- BiSb3Te6 in R3m, (0001) surface: r²SCAN+rVV10 γ_surf 0.16 J/m^2
- intermetallic Co2Ni2Cu in #164, (10-10) slab, 8.5-Å-thick slab: EAM (force field) γ_surf 2.16 J/m^2